{"formula": "Ge3Si4C5", "sg": "P3m1", "xc": "r2SCAN meta-GGA", "density of states within about 0.4 eV of the Fermi level [states/eV per atom]": 0.159}
{"formula": "Ga8Al2N4As5P", "sg": "Pm", "xc": "vdW-DF-C09", "density of states within about 0.4 eV of the Fermi level [states/eV per atom]": 0.100}
{"formula": "Sc2NiAl8 intermetallic", "sg": "P4/mmm", "xc": "DFT-LDA", "density of states within about 0.4 eV of the Fermi level [states/eV per atom]": 0.311}
{"formula": "Ti3B4", "sg": "Immm", "case": "Br substituting for B (3-fold site), 25% Br", "xc": "r2SCAN+rVV10", "density of states within about 0.4 eV of the Fermi level [states/eV per atom]": 0.347}
{"formula": "Ti9Cd3CN2", "sg": "P-3m1", "xc": "HSE06 hybrid DFT", "density of states within about 0.4 eV of the Fermi level [states/eV per atom]": 0.519}
{"formula": "Ta5W3 intermetallic", "sg": "R32", "xc": "vdW-DF-cx", "density of states within about 0.4 eV of the Fermi level [states/eV per atom]": 0.993}
{"formula": "LaPtAs (lanthanum platinum arsenide)", "sg": "P6_3/mmc", "case": "neutral As vacancy (V_As), periodic cell with 36 atoms", "xc": "r2SCAN+rVV10", "density of states within about 0.4 eV of the Fermi level [states/eV per atom]": 0.294}
{"formula": "Ta3Ru", "sg": "Fm-3m", "case": "neutral Ta vacancy (next to 4 Ru and 4 Ta), 32-atom cell", "xc": "HSE12s", "density of states within about 0.4 eV of the Fermi level [states/eV per atom]": 0.646}
{"formula": "TaNi7 intermetallic", "sg": "C2/m", "case": "alternating spin-up and spin-down (010) planes", "xc": "GGA-PBEsol", "density of states within about 0.4 eV of the Fermi level [states/eV per atom]": 1.426, "largest spin moment on one atom [μB]": 0.000, "energy relative to the ferromagnetic start [meV per Ni atom]": -0.05}
{"formula": "CdBiSb (cadmium bismuth antimonide)", "sg": "P1", "case": "neutral Cd vacancy (V_Cd) (site 2 of 2), periodic cell with 36 atoms", "xc": "GGA-PBEsol", "density of states within about 0.4 eV of the Fermi level [states/eV per atom]": 0.429}
{"formula": "Zr3CrSi4C8", "sg": "P1", "xc": "WC", "density of states within about 0.4 eV of the Fermi level [states/eV per atom]": 0.309, "spin polarisation near the Fermi level [%]": 15.84, "largest spin moment on one atom [μB]": 0.618}
{"formula": "In3Te4", "sg": "R-3m", "case": "Sn substituting for In (site 1 of 2), 1 in 12", "xc": "vdW-DF-C09", "remark": "doubtful", "density of states within about 0.4 eV of the Fermi level [states/eV per atom]": 0.247}
{"formula": "Ti3Ta2Nb2Ru7 intermetallic", "sg": "Pm", "case": "neutral Ta vacancy (V_Ta) (site 1 of 2), periodic cell with 28 atoms", "xc": "r2SCAN+D3(BJ)-ATM", "density of states within about 0.4 eV of the Fermi level [states/eV per atom]": 0.586}
{"formula": "NbAu4 intermetallic", "sg": "C2/m", "xc": "HSE06 hybrid DFT", "density of states within about 0.4 eV of the Fermi level [states/eV per atom]": 0.563, "highest zone-centre vibration of the computed cell [cm⁻¹]": 177.5}
{"formula": "AuAl", "sg": "P4/nmm", "xc": "r2SCAN meta-GGA", "density of states within about 0.4 eV of the Fermi level [states/eV per atom]": 0.254}
{"formula": "rock-salt NbC", "sg": "Fm-3m", "case": "Ce substituting for Nb, 1 in 16", "xc": "r2SCAN meta-GGA", "density of states within about 0.4 eV of the Fermi level [states/eV per atom]": 0.355}
{"formula": "TaMo2 intermetallic", "sg": "I4/mmm", "case": "neutral Ta vacancy (V_Ta), periodic cell with 27 atoms", "xc": "optB88-vdW", "density of states within about 0.4 eV of the Fermi level [states/eV per atom]": 0.658}
{"formula": "ZrTaSn2S8 (zirconium tantalum tin sulfide)", "sg": "P2/m", "case": "neutral Sn interstitial (Sn_i), periodic cell with 24 atoms", "xc": "HSEsol", "density of states within about 0.4 eV of the Fermi level [states/eV per atom]": 0.192}
{"formula": "Nb3W4 intermetallic", "sg": "R3", "xc": "HISS", "density of states within about 0.4 eV of the Fermi level [states/eV per atom]": 0.541}
{"formula": "Sn4Te5Se3", "sg": "P3m1", "xc": "DFT-LDA", "density of states within about 0.4 eV of the Fermi level [states/eV per atom]": 0.496}
{"formula": "Zn7Ga3 intermetallic", "sg": "P-1", "xc": "DFT-LDA", "density of states within about 0.4 eV of the Fermi level [states/eV per atom]": 0.265}
{"formula": "D019 Ti3In", "sg": "P6_3/mmc", "case": "substitutional W on the Ti site (W_Ti), sublattice concentration 1/18", "xc": "r2SCAN meta-GGA", "density of states within about 0.4 eV of the Fermi level [states/eV per atom]": 1.098}
{"formula": "Hf2Zr2Ni3As8 (hafnium zirconium nickel arsenide)", "sg": "P-4m2", "case": "substitutional Si on the As site (Si_As) (site 3 of 4), dopant: Si, 12.5%", "xc": "MS2", "density of states within about 0.4 eV of the Fermi level [states/eV per atom]": 0.461}
{"formula": "Sc2Cu3 intermetallic", "sg": "I4/mmm", "xc": "r2SCAN+SOC", "density of states within about 0.4 eV of the Fermi level [states/eV per atom]": 0.572}